First-principles data

Calculations on K$_{3}$AgMn$_{2}$Br$_{8}$ (space group P-3m1) with r²SCAN+U+rVV10 yield a first-neighbor distance r(Mn–Br) of 2.43 Å, a first-neighbor distance r(Ag–Br) of 2.80 Å and a first-neighbor distance r(K–Br) of 3.10 Å.
Calculations on the point defect $\mathrm{Nb_{Sc}}$ (site 1 of 3) in Sc$_{7}$P$_{3}$ (space group P6$_{3}$mc) (1 in 28) with WC (remark: doubtful: it includes the strain energy of another functional's geometry) yield a ΔE$_{sub}$ of 0.2 eV.
Calculations on Mg3(TeO3)2Cl2 (space group C2/m) with r²SCAN+rVV10 yield a m$_{e}$* of 0.89 m₀.
With HSE06, we obtain for the (001) surface of Au6Cu5 (space group Immm) (5.9 Å film) a computed E$_{gap}$ of 0.0 eV.
With PET-OMat-S (machine-learned potential), we obtain for ordered Hf$_{0.5}$Ti$_{0.5}$NiW (space group Imm2) a wavenumber of the lowest-lying optical phonon at the Brillouin zone centre (negative if imaginary) of 48.53 1/cm.
With r²SCAN, we obtain for ScMnC$_{2}$ (space group P6$_{3}$/mmc) a computed E$_{gap}$ of 0.0 eV.
Calculations on the point defect $\mathrm{F_{O}}$ in BaPdTeO$_{6}$ (space group P312) (in equilibrium with the phases into which the crystal would decompose) with r²SCAN with HSE06 band edges yield a defect formation enthalpy with the Fermi energy at midgap of 0.87 eV.
Calculations on CaIrSi (space group P4/nmm) with r²SCAN yield a Drude plasma frequency of 3.83 eV, a root mean square (RMS) electron velocity on the Fermi surface of 4.92 ×10⁵ m/s, a product of electrical resistivity ρ and carrier mean free path λ of 17.2 ×10⁻¹⁶ Ω m², a lowest free-carrier plasma energy of 3.81 eV, a largest principal plasma frequency of 3.85 eV and a ρ × λ (best axis) of 16.7 ×10⁻¹⁶ Ω m².
Calculations on CsTlThCl$_{6}$ (space group P-31c) with r²SCAN+rVV10 yield a zz component of the Th electric-field-gradient tensor in its principal axis system of 8.63 ×10²¹ V/m², a Th-site field-gradient asymmetry parameter of 0.00, a modulus of the thorium nuclear quadrupole coupling e²Qq/h of 649 MHz, a highest Th NQR frequency of 195 MHz, a zz component of the Cl electric-field-gradient tensor in its principal axis system of 3.37 ×10²¹ V/m² and a Cl-site field-gradient asymmetry parameter of 0.63.
Calculations on BiInO$_{3}$ (space group R3c) (at 300 K) with r²SCAN yield a cutoff frequency for 50% of the phonon heat transport in 100 nm grains of 53 1/cm and a cutoff frequency for 90% of the phonon heat transport in 100 nm grains of 178 1/cm.
With HSE06, we obtain for the $\mathrm{Au_{Si}}$–$\mathrm{Mn_{i}}$ pair in diamond cubic Si a magnetic moment (q = +1) of 3 Bohr magnetons, a magnetic moment (q = 0) of 4 Bohr magnetons and a magnetic moment (q = -1) of 5 Bohr magnetons.
With r²SCAN+rVV10 shifted to the HSE06 gap, we obtain for RbAuPSe$_{2}$S (space group C2/m) a zero-frequency electronic refractive index of 2.41, an optical permittivity ε$_{opt}$ of 5.79, an optical constant n at 589 nm of 2.64, a birefringence Δn at long wavelengths of 0.148, a birefringence Δn at 589 nm of 0.378 and a photon energy at which the direct absorption coefficient reaches 1 μm⁻¹ of 2.18 eV.
Calculations on LiAuF6 (space group R-3) with r²SCAN yield an average Li vibrational frequency ω$_{av}$ of 306 1/cm, an average Au vibrational frequency ω$_{av}$ of 197 1/cm and an average F vibrational frequency ω$_{av}$ of 329 1/cm.
With HSE06, we obtain for a 2H-AgInO$_{2}$(21-30) slab (AgO$_{2}$-terminated, with 2 In beneath, from the bulk band edges) a valence band maximum below the vacuum level of 5.9 eV.
With MACE-MPA-0 (machine-learned potential), we obtain for SbSeO (space group I4/mmm) (on the lattice of BiSeO) a wavenumber of the lowest-lying optical phonon at the Brillouin zone centre (negative if imaginary) of -122.5 1/cm.
Calculations on YPt$_{2}$Zn$_{4}$ (space group P4$_{2}$/mnm) with r²SCAN yield a DOS at E$_{F}$ of 0.33 per eV per atom.
Calculations on monoclinic Ba₄TeSeI₂ (space group P2/m) with r²SCAN+rVV10 yield a Ba 5p PDOS per atom integrated over occupied states of 6.0, a DOS-weighted average of E − E$_{F}$ over occupied Ba 5p states of -15.02 eV, a Te 5s PDOS per atom integrated over occupied states of 1.8, a DOS-weighted average of E − E$_{F}$ over occupied Te 5s states of -11.83 eV, a Te 5p PDOS per atom integrated over occupied states of 5.4 and a DOS-weighted average of E − E$_{F}$ over occupied Te 5p states of -3.61 eV.
Calculations on Cs$_{6}$SI$_{2}$Cl$_{2}$ (space group C2/m) with r²SCAN+rVV10 yield a m$_{e}$* at 18° from a of 0.51 m₀, a b-axis electron effective mass of 0.53 m₀ and an effective mass of electrons at an angle of 18° to the normal of the ab plane of 0.57 m₀.
With r²SCAN+rVV10, we obtain for monoclinic Na₃Sr₂US₆ (space group C2/m) a U spin moment magnitude (with SOC) of 1.10 Bohr magnetons.
With HSE12, we obtain for a (001) surface slab of CsLiPbSe$_{2}$ (about 10 Å thick (on the ordered crystal's own axes), with K for the outermost Cs) a computed direct gap E$_{g}$,dir of 2.553 eV.
Calculations on Rb$_{2}$U$_{3}$TcO$_{12}$ (space group R-3m) with r²SCAN shifted to the HSE06 gap yield a computed absorption onset relative to the band gap of 0.19 eV, a photon energy at which the direct absorption coefficient reaches 10 μm⁻¹ of 3.48 eV, a direct absorption coefficient at 589 nm of 0.00 per μm and a maximum theoretical PV efficiency for a 0.5-micrometer-thick absorber (direct absorption only) of 8.1 %.
Calculations on Ca$_{2}$WO$_{5}$ (space group Pnma) with r²SCAN yield a zz component of the W electric-field-gradient tensor in its principal axis system of -10.7 ×10²¹ V/m² and a W-site field-gradient asymmetry parameter of 0.14.
Calculations on Ru2SnGe (space group P4/mmm) with HSE06 yield a computed E$_{gap}$ of 0.0 eV.
With r²SCAN, we obtain for CsK$_{2}$YNb$_{2}$O$_{8}$ (space group P-3m1) a shear modulus of 28 GPa and an elastic modulus of 70 GPa.
With HSE06, we obtain for the point defect $\mathrm{V_{Zn}}$ in ZnIn$_{2}$TeSe$_{3}$ (space group P1) a trap depth E$_{c}$ − E$_{t}$ (2+/0) of 1.59 eV, a trap level E$_{t}$ − E$_{v}$ (0/-) of 0.58 eV, a trap depth E$_{c}$ − E$_{t}$ (0/-) of 1.08 eV, a trap level E$_{t}$ − E$_{v}$ (-/2-) of 0.87 eV and a trap depth E$_{c}$ − E$_{t}$ (-/2-) of 0.79 eV.
Calculations on MgIr$_{5}$Ga$_{4}$ (space group P4/mmm) with r²SCAN yield an average interband ε₂ between 800 and 2500 nm of 23.
With r²SCAN+rVV10, we obtain for Ba$_{2}$AgBi (space group Fm-3m) (remark: without LO-TO splitting) a maximum zone-center phonon frequency (no LO-TO splitting) of 85 1/cm.
Calculations on Ra$_{2}$CaPtO$_{6}$ (space group Fm-3m) with r²SCAN-L yield a D(E) averaged from about 0.4 eV below to about 0.4 eV above E$_{F}$ of 0.672 states/eV per atom.
Calculations on the (111) surface of Ti2TaGe2 (space group P4/mbm) with r²SCAN yield an electron work function of 4.3 eV.
With r²SCAN, we obtain for MgTi5Pd6 (space group Immm) a fractional change in magnetic moment per fractional change in volume of 1.20 and a bulk modulus of 151 GPa.
Calculations on orthorhombic MnAl$_{6}$ with r²SCAN yield a C11 of 227 GPa, a C12 of 28.5 GPa, a C13 of 38.0 GPa, a C22 of 183 GPa, a C23 of 61.6 GPa and a C33 of 157 GPa.
Calculations on CoGa(110) grown on ZrSi$_{2}$(010) with r²SCAN+rVV10 yield a work of separation (WoS) of 3.48 J m-2, a shortest interfacial contact distance of 2.20 Å and a contact potential of -0.39 eV.